SrI2·2H2O [#15]; DFT (r2SCAN); energy offset between the first and second valence bands: 0.30 eV
magnesium orthovanadate (Mg3V2O8) [#64]; DFT (r2SCAN); energy offset between the first and second valence bands: 0.08 eV
Ca2Cu2HfS5 [#12]; DFT (r2SCAN); energy offset between the first and second valence bands: 0.10 eV
Bi2Cu2HfO4Se2 [I4/mmm]; DFT (r2SCAN); energy offset between the first and second valence bands: 0.44 eV
ClF6PSr [#160]; DFT (r2SCAN); energy offset between the first and second valence bands: 0.54 eV
C15H14F2N2Si [#2]; r2SCAN+rVV10; energy offset between the first and second valence bands: 0.00 eV
C18F16 [P-1]; r2SCAN+rVV10; energy offset between the first and second valence bands: 0.23 eV
YOF [P21/c]; DFT (r2SCAN); energy offset between the first and second valence bands: 0.00 eV